crystal & symmetry & method & remark & result \\
\hline
cubic Sr$_2$YFeO$_6$ & Fm-3m & LAK & not the ground state & unit-cell volume (Z = 4) 533.7 Å³; volume per atom 13.34 Å³ \\
orthorhombic indium orthotantalate & Cmmm & r²SCAN & - & volume of the conventional unit cell (Z = 2) 148.3 Å³ \\
ilmenite-type lithium metaniobate & - & GGA-PBE & - & volume of the unit cell (hexagonal axes, Z = 6) 344.3 Å³ \\
YAuSb2 & P4/nmm & r²SCAN & - & unit cell volume (8 atoms) 193.9 Å³; volume per atom 24.24 Å³ \\
monoclinic Ag$_6$Al & C2/m & r²SCAN & - & cell volume (Z = 2) 237.2 Å³ \\
monoclinic BaSn$_2$Te$_3$ & C2/c & r2SCAN+rVV10 & - & cell volume 875.8 Å³; number of atoms in the cell 24 \\
L12 UIn$_3$ & - & SevenNet-0 (machine-learned potential) & - & cell volume 100.4 Å³; number of atoms in the cell 4 \\
tetragonal Bi$_2$HfO$_4$S & P4/mmm & r2SCAN+rVV10 & - & cell volume 117.7 Å³; number of formula units Z 1 \\
ZrCoZn & Imma & PET-OMat-S (machine-learned potential) & - & unit cell volume (Z = 4) 181.7 Å³; volume per atom 15.14 Å³ \\
TiS2 & P-3m1 & LDA & - & volume of the conventional unit cell (3 atoms) 51.78 Å³; volume per atom 17.26 Å³ \\
tetragonal Ga$_5$P$_4$As & I-4m2 & MACE-MPA-0 (machine-learned potential) & - & cell volume 428.3 Å³; number of formula units Z 2; volume per atom 21.42 Å³ \\
monoclinic Fe$_2$Ti$_2$O$_7$ & Cc & r2SCAN+U & - & volume of the unit cell (Z = 4) 453.2 Å³; volume per atom 10.30 Å³ \\
α-caesium chloride & Pm-3m & r2SCAN+rVV10, at 300 K with vibrations & - & cell volume (2 atoms) 70.64 Å³ \\
Rb4TeSSe4 & Cm & r²SCAN & - & cell volume V 701.8 Å³; number of formula units Z 2 \\
Cu2MgSiSe4 & I-42m & HSE06 & - & cell volume V (Z = 2) 355.8 Å³ \\
tetragonal ordered Cs$_{0.5}$Rb$_{0.5}$PbBr$_3$ & P4/mmm & PET-MAD-S 1.6 (machine-learned potential) & - & conventional cell volume (10 atoms) 416.1 Å³ \\
tetragonal ScZrCN & P4/mmm & r²SCAN & - & unit cell volume 49.04 Å³; number of formula units Z 1; volume per atom 12.26 Å³ \\
tetragonal AlCu & P4/nmm & PET-OMat-S (machine-learned potential) & doubtful: it relaxed to a cell whose proportions differ from the given one's by over 8% & cell volume 54.84 Å³; number of formula units Z 2 \\
YHf2Al4 & I4/mmm & MACE-MPA-0 (machine-learned potential) & - & unit-cell volume (14 atoms) 276.9 Å³ \\
Sc2GaSb & Cmcm & HSEsol & - & cell volume V 354.3 Å³; number of formula units Z 4 \\
HfTi3C2N2 & C2/m & GGA-PBEsol & - & cell volume 163.0 Å³; number of formula units Z 2 \\
orthorhombic BaAuScTe$_3$ & Pnma & r2SCAN+rVV10 & - & conventional cell volume 728.6 Å³; number of atoms in the cell 24 \\
orthorhombic VBr$_2$Cl & Ama2 & LDA & - & unit cell volume (16 atoms) 361.6 Å³ \\
tetragonal TiRuPdAl & P4mm & r²SCAN & - & unit-cell volume (Z = 1) 57.52 Å³; volume per atom 14.38 Å³ \\